Computed values

Calculations on BaZrNbSe₅ (space group P-1) with DFT-r2SCAN yield a volume of the conventional unit cell (64 atoms) of 1869 Å³.

Calculations on Cd₂ZnS₃ (space group P3m1) with DFT-PBEsol yield a unit cell volume of 137.3 Å³, a number of atoms in the cell of 6 and a volume per atom of 22.88 Å³.

Calculations on Rb₂Al₂Se₃S (space group Pm) with DFT (LDA) yield a unit cell volume of 248.6 Å³, a number of atoms in the cell of 8 and a volume per atom of 31.08 Å³.

Calculations on brownmillerite-type Ca₂Co₂O₅ (space group Ima2) with r2SCAN+U yield a unit cell volume (Z = 4) of 427.7 Å³ and a volume per atom of 11.88 Å³.

With DFT-PBEsol, we obtain for K2ThCl4IBr (space group Cm) a unit cell volume of 626.2 Å³, a number of atoms in the cell of 18 and a volume per atom of 34.79 Å³.

Calculations on Ti₂Ir₃Ru₃ (space group P-3m1) with MACE-MPA-0 (machine-learned potential) yield a volume of the conventional unit cell (Z = 2) of 229.0 Å³ and a volume per atom of 14.31 Å³.

Calculations on Ag2BeSiTe4 (space group I-42m) with DFT-HSE06 yield a volume of the conventional unit cell of 451.5 Å³ and a number of formula units Z of 2.

Calculations on MgInGaTe₄ (space group R3m) with r2SCAN+rVV10 yield a volume of the unit cell (hexagonal axes, 21 atoms) of 680.4 Å³.

With r2SCAN+rVV10, we obtain for K₃ThCl₇ (space group Cm) a cell volume of 706.0 Å³, a number of formula units Z of 2 and a volume per atom of 32.09 Å³.

Calculations on Hf₄O₄TeS₃ (space group I4mm) with SevenNet-0+D3(BJ) (machine-learned potential) yield a unit cell volume (24 atoms) of 379.6 Å³.

With DFT-r2SCAN, we obtain for Sc₂Hf₅ZrN₈ (space group I4/mmm) a volume of the conventional unit cell (32 atoms) of 368.4 Å³.

With PET-OMat-S (machine-learned potential), we obtain for ScRhNiCu (space group F-43m) a volume of the unit cell (16 atoms) of 225.4 Å³.

Calculations on FrRb2Ag3Sb2 (space group R-3m) with BEEF-vdW yield a unit-cell volume (hexagonal axes) of 910.2 Å³, a number of atoms in the cell of 24 and a volume per atom of 37.93 Å³.

With DFT-PBEsol, we obtain for GaInSb2 (space group Cm) a conventional cell volume (8 atoms) of 198.7 Å³.

Calculations on Ru₃PtNi₂ (space group P3m1) with DFT-HSE06 (remark: doubtful: the cell isn't fully relaxed) yield a unit-cell volume of 79.75 Å³ and a number of atoms in the cell of 6.

Calculations on Nd₂NiO₄ (space group I4/mmm) with PET-OMat-S (machine-learned potential) yield a cell volume V of 195.5 Å³ and a number of formula units Z of 2.